With DFT (r2SCAN), we obtain for SrAuGa (P63/mmc) a minimum Au–Ga interatomic distance of 2.61 Å and a minimum Sr–Au interatomic distance of 3.38 Å. With DFT (r2SCAN), we obtain for the BaY2S3(10-10) surface (P-3m1) (a half-occupied layer of BaS termination above YS) a tensile surface stress τ averaged over in-plane directions of 0.8 N/m. With DFT (PBEsol), we obtain for MgSi (P21/m) a theoretical band-gap energy of 0.00 eV. With r2SCAN+rVV10, we obtain for BaSrMgRh (R3m) a Re(ε) at 633 nm of -2.4 and an ε″(633 nm) of 10. Calculations on F substituting for O (FO) in AgSnO(PO4) (C2/c) (defect on 4e at 0, 0.08, 0.25, at the chemical potentials of the phases the host would decompose to) with r2SCAN with HSE06 band edges yield a defect formation energy of the +1 charge state for EF at the valence band edge of -0.69 eV and a defect formation energy of the -1 charge state for EF at the valence band edge of 4.81 eV. With r2SCAN+U, we obtain for Fr2VOF4·H2O (C2/c) a splitting between the top valence band and the next same-spin band of 0.00 eV and an energy separation between the spin-up and spin-down valence-band maxima of 2.52 eV. With r2SCAN with HSE06 band edges, we obtain for interstitial Sc in Sc11Nb3O24 (P1) a no-phonon line energy for hole trapping by the defect in charge state +2 of 3.38 eV, a Franck-Condon shift dFC for capture of a hole by a center of charge +2 of 0.98 eV, a ⟨ħω⟩ (h⁺ capture, initial q = +2) of 74 meV, a lower-bound Huang-Rhys factor for capture of a hole by the defect with charge +2 of 13.3 and an Eem (radiative h⁺ capture, initial charge +2) of 2.40 eV. With DFT (r2SCAN), we obtain for NaPrO2 (I41/amd) (at a temperature of 300 K) a lattice contribution to the thermal conductivity of 6.2 W m-1 K-1, an isotopically pure lattice thermal conductivity of 6.2 W m-1 K-1, a phonon thermal conductivity for a grain size of 100 nm of 3.9 W m-1 K-1, a lattice thermal diffusivity αL of 2.7 mm²/s, a volumetric heat capacity at constant volume of 2.26 MJ/(m³ K) and an anharmonic phonon linewidth as a percentage of phonon frequency (weighted by heat capacity) of 3.0. With r2SCAN+rVV10, we obtain for La6Ga2ON (Fm-3m) a mean Bader basin volume V_Bader of La of 25.1 Å3, a mean Bader basin volume V_Bader of Ga of 37.9 Å3, a mean Bader basin volume V_Bader of O of 12.2 Å3 and a mean Bader basin volume V_Bader of N of 13.6 Å3. Calculations on a-SiCaAlO<sub>x</sub> (Si:Ca:Al = 73:16:11) with r2SCAN+rVV10 (remark: a learned potential made the glass) yield a phonon heat capacity Cv(500 K) in the harmonic approximation of 0.951 J g⁻¹ K⁻¹ and a phonon heat capacity Cv(600 K) in the harmonic approximation of 1.01 J g⁻¹ K⁻¹. Calculations on Co2PdTa4Se12 (C2/m) with r2SCAN+rVV10 yield a plasma energy of 1.14 eV, a r.m.s. Fermi speed of 4.18 ×10⁵ m/s, a ρ0 × λ of 179 ×10⁻¹⁶ Ω m², a minimum plasma energy ħω_p of 0.16 eV, a plasma frequency along the direction where it is highest of 1.94 eV and a ρ0λ along the best axis of 65.4 ×10⁻¹⁶ Ω m². Calculations on non-crystalline In0.75Zn0.25O1.375 with r2SCAN+rVV10 (remark: a learned potential made the glass) yield a Born effective charge averaged over In atoms of 3.22 e, a Born effective charge averaged over O atoms of -2.15 e and a Born effective charge averaged over Zn atoms of 2.12 e.